Calculated properties

## Cs2NaBP2 (space group C2/m, monoclinic)
r2SCAN+rVV10 results
m*_DOS (electrons): 0.97 m0
effective density of states for electrons at T = 300 K: 2.4e+19 cm^-3
energy distance from the lowest conduction band to the next: 0.57 eV
mh*: 3.1 m0
density-of-states mass md* for holes: 3.6 m0
NV (300 K): 1.7e+20 cm^-3

## HfCoCuAl (space group P-3m1, trigonal)
DFT (r2SCAN) results
DOS at EF: 0.48 per eV per atom

## C16H12N2O8 (space group P-1), N vacancy, site 2i at 0.23 0.19 0.63, in equilibrium with the phases into which the crystal would decompose
r2SCAN+rVV10 with HSE06 band edges results
formation energy ΔEf with the Fermi level at the center of the bandgap: 0.48 eV

## BaYAgO3 (space group P21/m), at 300 K
DFT (r2SCAN) results
phonon frequency at 50% of cumulative κ_lat (grain size 100 nm): 59 cm-1
phonon frequency at 90% of cumulative κ_lat (grain size 100 nm): 214 cm-1

## In8As7P (space group F-43m, cubic)
r2SCAN+rVV10 results
V/N: 28 Å³ per atom

## La3PdGa5O14 (space group P321, trigonal)
DFT (r2SCAN) results
remark: has imaginary modes; without LO-TO splitting
highest optical phonon frequency at Γ: 764 cm-1

## LaAc5P6 (space group C2/m, monoclinic)
r2SCAN+rVV10 results
number of electrons in occupied 3p states per P atom: 3.9
occupied P 3p band centre relative to the VBM: -1.27 eV

## Li2MnN2(0 1 0) surface (space group Ibam, orthorhombic)
DFT (r2SCAN) results
γ_surf: 0.8 J/m2

## RaMg2OsH8 (space group P42/mmc, tetragonal)
DFT (r2SCAN) results
energy separation between the two highest valence bands: 0.00 eV

## Sc2VInC (space group P4/mmm, tetragonal)
DFT (r2SCAN) results
principal EFG component Vzz at the C site: -1.59 ×10²¹ V/m²
carbon electric field gradient (EFG) asymmetry parameter: 0.00

## LaYCu2O2Te2 (space group P4mm)
HSE06 with spin–orbit coupling results
thermoelectric power of the undoped crystal parallel to the a axis at 900 K: 590 μV/K
c-axis Seebeck coefficient αc (undoped, T = 900 K): -877 μV/K

## BaSrAuBi (space group F-43m, cubic)
r2SCAN+rVV10 results
modulus of rigidity (G): 18.4 GPa
E: 47.4 GPa
negative ratio of transverse to axial strain: 0.29
density: 7.87 g cm⁻³
bulk modulus: 37.7 GPa
A^U: 0.60

## Ti3PdAl2 (space group Cmmm)
DFT (r2SCAN) results
DOS at EF: 0.50 per eV per atom

## LuInO3 (space group P63cm)
DFT (r2SCAN) results
remark: signs depend on the cell's orientation
r33 Pockels coefficient: -1.44 pm/V
r51 Pockels coefficient: 0.83 pm/V
r13 Pockels coefficient: -0.06 pm/V

## La2Pd4GaGe3 (space group P-4m2, tetragonal)
DFT (r2SCAN) results
unscreened intraband plasma energy: 4.29 eV
lowest of the three principal unscreened plasma energies: 3.07 eV
lowest plasmon frequency: 13.01 eV
Q_LSP (−ε′/ε″) at 633 nm: 0.38
solar absorptance αs (opaque): 39 %
light transmittance τv of a 10 nm layer: 38 %

## Mg4Se3S (space group R3m, rhombohedral), mobile electrons
r2SCAN with spin–orbit coupling results
maximum power factor divided by relaxation time at 300 K with a Seebeck coefficient magnitude of at least 100 μV/K: 2.0 ×10¹⁰ W/(m K² s)
maximum power factor divided by relaxation time at 600 K with a Seebeck coefficient magnitude of at least 100 μV/K: 5.7 ×10¹⁰ W/(m K² s)